Compound, Space group, Case, Functional, Remark, Result, experiment
Na2CeAcTe4, #10, -, r2SCAN+rVV10, -, "electrons per atom (filled shells, Ce 5d) 1.7; electrons per atom (filled shells, Ce 4f) 1.2; band centre from the valence band top (filled shells, Ce 4f) -0.15 eV; electrons per atom (filled shells, Ac 6d) 1.9; electrons per atom (filled shells, Ac 5f) 0.4; band centre from the valence band top (filled shells, Ac 5f) -2.66 eV", -
RuPt3, #129, at 10 gigapascals, PBEsol+DMFT, -, largest lasting moment of a d shell in the paramagnet 0.133 μB; largest instantaneous moment of a d shell 1.595 μB; mass enhancement of the quasiparticles 1.046, -
AgAlSe2, #115, -, HSE, -, electronic permittivity 5.83; refractive index 2.41; birefringence 0.090; reflectance below the gap 0.172; electronic polarisability 14.3 Å³ per formula unit, "AgAlSe2 (chalcopyrite, I-42d): refractive index = 2.47"
AgNbS3, #63, -, HSE06+SOC, -, "undoped Seebeck coefficient (a, 300 K) -85 μV/K; undoped Seebeck coefficient (a, 600 K) -36 μV/K; undoped Seebeck coefficient (a, 900 K) -27 μV/K; undoped Seebeck coefficient (b, 300 K) -122 μV/K; undoped Seebeck coefficient (b, 600 K) -58 μV/K; undoped Seebeck coefficient (b, 900 K) -29 μV/K", -
Au4Sn, I4/m, -, r²SCAN, -, volume 19 Å³/atom, -
Cu2CdGeTe4 (103)/hexagonal MoS2 (0001) heterojunction, -, -, r2SCAN+rVV10 with HSE06 band edges, -, valence offset (film less substrate) 0.894 eV; conduction offset (film less substrate) -0.0272 eV, -
MoSi2N4/BiTeBr van der Waals heterostructure, -, -, r2SCAN+rVV10, -, binding energy 13.8 meV/Å²; spacing 3.34 Å; interface dipole -0.0633 eV, -
Pd5SnSe2, #139, "2D form, 1 ML", rVV10, -, cleavage energy 0.6 J/m2, -
Y4SbS2, #63, -, r²SCAN, -, states at the Fermi level per eV per atom of its element (Y 4d) 0.48; states at the Fermi level per eV per atom of its element (Sb 5s) 0.003; states at the Fermi level per eV per atom of its element (Sb 5p) 0.037; states at the Fermi level per eV per atom of its element (S 3p) 0.037, -
(NH3OH)N5·2H2O, #14, -, HSE06+D3, -, formation energy -0.4 eV/atom, -
ScNiGa2, Cmcm, -, r²SCAN, -, elastic constant (C44) 83.1 GPa; elastic constant (C55) 111 GPa; elastic constant (C66) 52.9 GPa, -
Ta2N (11-2-1) contact to AgAlTe2 (110), -, -, r2SCAN+rVV10 with HSE06 band edges, this method failed a lab check: a barrier's change between two metals on one substrate, electron barrier 0.68 eV; hole barrier 1.28 eV, -
Bi3In3S8, #166, -, r2SCAN+SOC, "The undoped crystal's own electrons and holes change the coefficient by 10 μV/K or more up to 10²¹ per cm³ at 300 K, up to 10²¹ at 600 K and up to 10²¹ at 900 K, and the second set's often at heavier doping and lower temperature too. Those values, of which some even have their sign reversed, hang on the overlap, and on giving electrons and holes the same relaxation time. r2SCAN can close a real gap. HSE06 gives these bands no gap", "undoped conductivity over relaxation time (a, 300 K) 180 ×10¹⁸ per Ω m s; undoped conductivity over relaxation time (a, 600 K) 180 ×10¹⁸ per Ω m s; undoped conductivity over relaxation time (a, 900 K) 180 ×10¹⁸ per Ω m s; undoped conductivity over relaxation time (c, 300 K) 110 ×10¹⁸ per Ω m s; undoped conductivity over relaxation time (c, 600 K) 100 ×10¹⁸ per Ω m s; undoped conductivity over relaxation time (c, 900 K) 100 ×10¹⁸ per Ω m s", -
Y3Pd4Ge4, #71, -, r²SCAN, -, elastic constant (C44) 62.5 GPa; elastic constant (C55) 61.1 GPa; elastic constant (C66) 72.9 GPa, -
Sr3FeN3, #176, calculated at 600 K, r²SCAN, "metallic, and in good metals electrons carry most of the heat; the lattice part leaves out scattering by electrons, so may be too high", lattice thermal conductivity 2.3 W/(m K); isotopically pure lattice thermal conductivity 2.3 W/(m K); lattice thermal conductivity in 100 nm grains 1.6 W/(m K); lattice thermal diffusivity 1.1 mm²/s; isochoric heat capacity 2.08 MJ/(m³ K); heat capacity weighted anharmonic linewidth percent of frequency 5.5, -
Sr3Si2As4, #15, vacant silicon site (Va_Si), r2SCAN+rVV10 with HSE06 band edges, further charges may be stable, transition level above valence band (+2/0) 0.85 eV; transition level below conduction band (+2/0) 0.65 eV; transition level above valence band (0/-2) 1.14 eV; transition level below conduction band (0/-2) 0.35 eV, -
CaY2Se3, #164, -, r²SCAN, -, states at the Fermi level per eV per atom of its element (Ca 3d) 0.17; states at the Fermi level per eV per atom of its element (Y 4d) 0.74; states at the Fermi level per eV per atom of its element (Se 4p) 0.039, -
Cu2Mn3O8, #12, "neutral vacant oxygen site (Va_O), O-rich limit", r2SCAN+U, -, formation energy 2.4 eV, -
ZrCuZn, #187, -, r²SCAN, -, states at the Fermi level 0.60 per eV per atom, -
FrRaNbSe4, #11, -, r2SCAN+rVV10, -, energy above hull 0.0 meV/atom; density 5.62 g/cm³; formation energy with spin-orbit coupling -1.505 eV/atom, -
C14H13ClN2PdS, #2, -, r2SCAN+rVV10, -, field gradient Vzz (S) -21.3 ×10²¹ V/m²; field gradient's asymmetry (S) 0.69; quadrupole coupling size (S) 35.7 MHz; highest NQR line (S) 19.2 MHz; field gradient Vzz (Cl) 15.2 ×10²¹ V/m²; field gradient's asymmetry (Cl) 0.36, -
Ag3As2Se4, #15, -, r²SCAN, -, resistivity times mean free path along worst axis 339 ×10⁻¹⁶ Ω m², -
CaNb2F12, C2, -, r2SCAN+rVV10, -, mean phonon frequency (Ca) 228 cm-1; mean phonon frequency (Nb) 265 cm-1; mean phonon frequency (F) 303 cm-1, -
TmNiGe2, #63, -, r²SCAN, -, elastic constant (C44) 60.3 GPa; elastic constant (C55) 51.7 GPa; elastic constant (C66) 36.7 GPa, -
BaAg2NiF6, P21/c, -, r2SCAN+U, -, formation energy -2.4 eV/atom, -
LiAg2(BF4)F2, P1, -, r²SCAN, -, electron density of states mass 0.81 m_e; effective density of conduction states at 300 K 1.8e+19 per cm³; distance to the next conduction band 4.69 eV; hole mass 4.6 m_e; hole density of states mass 7.1 m_e; effective density of valence states at 300 K 4.7e+20 per cm³, -
Ag2GeO3, #19, -, r²SCAN, -, electron Frohlich coupling 1.23; electron polaron binding 49 meV; electron polaron mass 0.68 m_e; hole Frohlich coupling 1.94; hole polaron binding 77 meV; hole polaron mass 1.9 m_e, -
EuNi5In, R-3m, -, r²SCAN, -, interband ε2 (3 eV) 10; interband ε2 (5 eV) 6.3, -
ScMgAu2Zn2, #164, -, r²SCAN, -, quadrupole coupling size (Mg) 3.72 MHz; highest NQR line (Mg) 1.11 MHz; field gradient Vzz (Zn) 8.53 ×10²¹ V/m²; field gradient's asymmetry (Zn) 0.00; quadrupole coupling size (Zn) 25.2 MHz; highest NQR line (Zn) 7.55 MHz, -
Nb5Ge3, #140, -, HSEsol, -, volume 16 Å³/atom, -
Li2PbMg3O6, #12, -, r²SCAN, -, r2SCAN gap without the coupling 2.62 eV, -
sulvanite Cu3NbTe4, #215, vacant niobium site (Va_Nb), HSE, further charges may be stable, transition level above valence band (+1/0) 0.07 eV; transition level below conduction band (+1/0) 1.45 eV; transition level above valence band (0/-1) 0.57 eV; transition level below conduction band (0/-1) 0.95 eV; transition level above valence band (-1/-2) 0.99 eV; transition level below conduction band (-1/-2) 0.53 eV, -